DFT results

DFT (r2SCAN) gives the Sc-Ni-Pt compound ScNiPt2 [P4/mmm] a cell volume of 59.00 Å³, a number of atoms in the cell of 4 and a volume per atom of 14.75 Å³. DFT (LDA) predicts that the molybdenum iron phosphide MoFeP2 [P-3m1] has a conventional cell volume (Z = 1) of 50.23 Å³. DFT (r2SCAN) predicts that the manganese cobalt germanide Mn3Co4Ge [Im-3m] has a unit cell volume of 184.2 Å³, a number of formula units Z of 2 and a volume per atom of 11.51 Å³. DFT (r2SCAN) predicts that Ba3In3SnB4N4 [P3m1] has a volume of the unit cell of 337.7 Å³, a number of formula units Z of 1 and a volume per atom of 22.51 Å³. DFT (r2SCAN) gives NaIBr2 [C2/m] a conventional cell volume (8 atoms) of 297.7 Å³ and a volume per atom of 37.21 Å³. DFT (LDA) predicts that the tungsten oxide WO2 [R3m] has a cell volume V (hexagonal axes) of 98.73 Å³ and a number of atoms in the cell of 9. DFT-PBEsol gives Cd2SSe [P3m1] a volume of the conventional unit cell of 105.9 Å³ and a number of formula units Z of 1. r²SCAN+U predicts that Rb2LiFeCl6 [Fm-3m] has a unit cell volume of 985.6 Å³ and a number of atoms in the cell of 40. MACE-MPA-0 (machine-learned potential) gives Mg2Y3Sc [P4/mmm] a cell volume V (6 atoms) of 168.5 Å³. DFT (r2SCAN) gives Ag2Sn3GeTe6 [C2/m] a volume of the unit cell (24 atoms) of 677.0 Å³ and a volume per atom of 28.21 Å³. r²SCAN+U gives the cesium vanadium fluoride Cs3VF6 [R-3m] a unit cell volume (hexagonal axes, Z = 3) of 659.1 Å³. PBEsol+D3 predicts that CaCdOSe [P63mc] has a cell volume V of 162.8 Å³ and a number of atoms in the cell of 8. DFT (r2SCAN) predicts that the Ni-Ag-Cu-Al compound Ni2AgCu3Al2 [R3m] has a unit-cell volume (hexagonal axes, 24 atoms) of 298.5 Å³. DFT (r2SCAN) gives TiMoRh3Co3 [P-4m2] a volume of the unit cell of 101.2 Å³ and a number of formula units Z of 1. DFT (r2SCAN) predicts that the gadolinium ytterbium oxide Gd2Yb5O8 [Cmmm] has a volume of the conventional unit cell (30 atoms) of 442.5 Å³ and a volume per atom of 14.75 Å³. r²SCANh gives Cr2VMoO8 [Cm] a unit cell volume (24 atoms) of 247.0 Å³ and a volume per atom of 10.29 Å³. DFT (r2SCAN) gives Nb2CAs MAX phase [P63/mmc] a volume of the conventional unit cell (Z = 2) of 115.0 Å³. EAM (force field) predicts that the Pd-Cu compound PdCu5 [Cmmm] has a unit cell volume (Z = 2) of 148.6 Å³. r²SCAN+rVV10 gives 1T-TiTe2 a conventional cell volume (Z = 1) of 81.96 Å³ and a volume per atom of 27.32 Å³. DFT (LDA) gives InScO3 [C2/m] a unit-cell volume (Z = 4) of 245.6 Å³. PBEsol+D3(BJ) predicts that the lanthanum indium nitride LaInN2 [P4/mmm] has a unit-cell volume of 61.28 Å³, a number of formula units Z of 1 and a volume per atom of 15.32 Å³. optB86b-vdW gives the iridium platinum silicide IrPt3Si4 [Pm] a conventional cell volume (8 atoms) of 119.8 Å³. DFT (LDA) gives Si3C2Ge [I-4m2] a unit-cell volume of 153.1 Å³ and a number of formula units Z of 2. DFT (r2SCAN) gives the yttrium iridium germanide Y3Ir2Ge4 [C2/m] a unit-cell volume (18 atoms) of 356.0 Å³. DFT-PBE predicts that Y2CdO4 [Fd-3m] has a unit cell volume of 883.1 Å³, a number of atoms in the cell of 56 and a volume per atom of 15.77 Å³. DFT (r2SCAN) gives GeS [P213] a cell volume of 185.3 Å³ and a number of atoms in the cell of 8. DFT (r2SCAN) predicts that lacunar spinel GaNb4S8 has a volume of the conventional unit cell (Z = 4) of 1009 Å³. DFT (r2SCAN) predicts that the Sr-Zn compound SrZn12 [P6/mmm] has a unit cell volume of 618.1 Å³, a number of atoms in the cell of 39 and a volume per atom of 15.85 Å³. DFT (LDA) predicts that Sn2STe3 [Cm] (remark: doubtful: it relaxed to a cell whose proportions differ from the given one's by over 8%) has a cell volume V (12 atoms) of 361.8 Å³ and a volume per atom of 30.15 Å³. DFT (r2SCAN) predicts that the barium magnesium ruthenium oxide Ba3MgRu2O9 [P-3m1] has a conventional cell volume (Z = 1) of 195.9 Å³. PET-MAD-S 1.6 (machine-learned potential) gives the Zr-Ti-Ag compound ZrTiAg8 [C2/m] a cell volume of 353.3 Å³ and a number of formula units Z of 2. DFT (r2SCAN) predicts that the Fe-Pt-Ga compound FePt8Ga2 [C2/m] has a unit cell volume (22 atoms) of 328.7 Å³.